Computed values

DFT-r2SCAN gives antiperovskite Co$_{3}$GaN a net magnetic moment per formula unit of 3.23 μB.

DFT-r2SCAN predicts that BeS in P4$_{2}$/mnm has a net magnetic moment per formula unit of 0.00 μB.

DFT-HSE06 predicts that Fe$_{2}$NiPt in R$\bar{3}$m (remark: another spin order may be lower) has a net magnetic moment per formula unit of 7.38 μB.

r2SCAN+U gives CrCuF$_{5}$ in C2/m a net magnetic moment per formula unit of 0.00 μB.

r2SCAN+rVV10 predicts that Cs3Ga7Ge6As4 in F-43m has a net magnetic moment per formula unit of 0.00 μB.

DFT-r2SCAN predicts that Y2Mn2GeSi in P4mm has a net magnetic moment per formula unit of 0.00 μB.

DFT-r2SCAN gives BOsZr in P$\bar{6}$2m a net magnetic moment per formula unit of 0.00 μB.

DFT-r2SCAN gives Bi$_{3}$O$_{11}$Re$_{3}$ in Pn$\bar{3}$ a net magnetic moment per formula unit of 0.03 μB.

r2SCAN+U gives spinel GeNi$_{2}$O$_{4}$ a net magnetic moment per formula unit of 0.00 μB.

DFT-r2SCAN gives B$_{5}$Ba$_{10}$CuN$_{12}$ in I$\bar{4}$2m a net magnetic moment per formula unit of 0.00 μB.

DFT (LDA) gives CrFeS$_{2}$ in P$\bar{3}$m1 (remark: other calculations of this phase find no net moment) a net magnetic moment per formula unit of 5.9 μB.

DFT-r2SCAN predicts that AgBiS$_{2}$ in C2/c has a net magnetic moment per formula unit of 0.00 μB.

DFT-r2SCAN gives CHf$_{4}$N in I4$_{1}$md a net magnetic moment per formula unit of 0.00 μB.

r2SCANh gives InLu$_{15}$O$_{16}$Se$_{8}$ in Cm a net magnetic moment per formula unit of 0.00 μB.

r2SCAN+rVV10 predicts that PtSnO4 in Pnma has a net magnetic moment per formula unit of 0.00 μB.

DFT-r2SCAN predicts that Au$_{2}$Ti$_{3}$V$_{3}$ in R32 has a net magnetic moment per formula unit of 0.00 μB.